First-principles data

| Compound | Space group | Method | Cell volume per atom [Å3/atom] |
|---|---|---|---|
| YPt<sub>5</sub> | P6/mmm, hexagonal | DFT-r2SCAN | 18 |